Sr2InGa3 [Cm] by r²SCAN → bare intraband plasma frequency ħω_p 2.68 eV, lowest principal unscreened plasma frequency 2.27 eV, energy of the lowest plasmon mode 11.96 eV, αs (opaque sample) 42 %, luminous transmittance T_lum for a 10 nm thin film 13 %, width of the hyperbolic frequency range 0.00 eV
AcPd2F8 [Immm] by r²SCAN → bare intraband plasma frequency ħω_p 2.48 eV, lowest principal unscreened plasma frequency 0.33 eV, energy of the lowest plasmon mode 2.34 eV, interband absorption onset energy 0.98 eV, energy width of the transparent range above the plasmon 0.04 eV, αs (opaque sample) 67 %